YNb2Fe9 [R-3m]
functional: r2SCAN
shear modulus: 87.9 GPa
Young's modulus: 221 GPa
Poisson ratio: 0.26
density: 7.68 g/cm³
hydrostatic bulk modulus: 150 GPa
universal anisotropy index: 0.11

CdTe(100) covered by BiOI(001)
functional: r²SCAN+rVV10
work of separation: 0.194 J/m²
shortest distance across: 3.47 Å